Compound; Symmetry; System; Theory; Spread of the adsorption energy of H over BEEF-vdW's ensemble [eV]
orthorhombic HfTa2N4; Cmcm, orthorhombic; (023)-oriented surface; the study of adsorption in BEEF-vdW (on RPBE's structures); 0.09